* VNi9Ga2 (P4/mmm): DFT (r2SCAN) Im ε<sub>inter</sub> at ħω = 0.5 eV 49, Im ε<sub>inter</sub> at ħω = 0.75 eV 65, Im ε<sub>inter</sub> at ħω = 1 eV 75, Im ε<sub>inter</sub> at ħω = 1.25 eV 72, Im ε<sub>inter</sub> at ħω = 1.5 eV 58, Im ε<sub>inter</sub> at ħω = 2 eV 31
* Zr<sub>2</sub>Pt<sub>2</sub>SnGe (Pm): hybrid DFT (HSE06) theoretical direct band gap 1.41 eV, theoretical E<sub>g</sub> (with SOC) 1.27 eV, theoretical smallest direct gap including spin–orbit coupling (SOC) 1.27 eV
* La3Co3Bi (P63/m), (0001) surface, 10.6 Å film: DFT-PBEsol surface energy σ 1.01 J/m²
* Ge<sub>2</sub>SeS (P2<sub>1</sub>/m), Ge 3d5/2 level: hybrid DFT (HSE06) E<sub>B</sub> measured from E<sub>VBM</sub> 29.32 eV
* PrCrB<sub>4</sub> (Pbam): DFT (r2SCAN) volume 10.7 Å³/atom
* Ba<sub>2</sub>MnTeO<sub>6</sub> (Fm-3m): GW (G₀W₀@r2SCAN) theoretical direct band gap 2.26 eV, theoretical E<sub>g</sub> (with SOC) 2.27 eV, quasi-particle pole strength at the valence band top 0.74, quasiparticle renormalization factor Z at the CBM 0.81
* BaCdSbF (P4/nmm): r2SCAN+rVV10 theoretical bandgap energy 0.56 eV
* CaCuAs (P-6m2), neutral Ca vacancy, 24-atom cell, from the pure elements: hybrid DFT (HSE06) (remark: doubtful: it includes the strain energy of another functional's geometry) defect formation enthalpy ΔH<sub>f</sub> 3.58 eV
* Pb<sub>2</sub>TiF<sub>8</sub> (C2/m): DFT (r2SCAN) electron density-of-states effective mass 17 mₑ, conduction band effective density of states N<sub>c</sub> at 300 K 1.8e+21 cm⁻³, energy of the next conduction band above the lowest one 0.13 eV, hole effective mass 1.5 mₑ, valence band DOS mass 1.7 mₑ, effective DOS N<sub>v</sub> (T = 300 K) 5.7e+19 cm⁻³
* Mg<sub>6</sub>Pd<sub>2</sub>Al (P-3m1): DFT-PBEsol second-order elastic constant C<sub>33</sub> 135.2 GPa, second-order elastic constant C<sub>44</sub> 22.24 GPa, ν<sub>H</sub> 0.329, polycrystalline P-wave velocity 4.947 km/s, isotropic aggregate V<sub>S</sub> 2.497 km/s, elastic-constant Debye temperature T<sub>D</sub> 318.8 K
* HfPt<sub>2</sub>Zn (P4/mmm): DFT (LDA) E<sub>f</sub> -0.75 eV atom⁻¹
* TiNbCo<sub>4</sub> (F-43m), periodic 1/1 multilayer: SevenNet-0 (machine-learned potential) polycrystalline shear modulus in the Voigt-Reuss-Hill approximation 54.69 GPa, Young's modulus (Voigt–Reuss–Hill average) 150.1 GPa, highest zone-center phonon frequency of the computed cell 357.7 cm-1, ν<sub>H</sub> 0.372, polycrystalline P-wave velocity 5.683 km/s, isotropic aggregate V<sub>S</sub> 2.564 km/s
* CdH2I2 (I4/mcm): r2SCAN+rVV10 d<sub>NN</sub>(H–H) 0.75 Å, closest Cd–I contact distance 2.82 Å
* MoZn<sub>6</sub> (Fm-3m): vdW-DF-cx ν<sub>H</sub> 0.302, polycrystalline P-wave velocity 4.918 km/s, isotropic aggregate V<sub>S</sub> 2.617 km/s, elastic-constant Debye temperature T<sub>D</sub> 349.8 K
* Sr2Au3AlGe4 (P-4m2): DFT (r2SCAN) closest Au–Ge contact distance 2.55 Å, closest Al–Ge contact distance 2.66 Å, closest Sr–Au contact distance 3.32 Å
* K<sub>3</sub>B<sub>6</sub>O<sub>10</sub>Br (R3m), r2SCAN-optimized structure: an optimally tuned hybrid with spin-orbit coupling theoretical bandgap energy 8.95 eV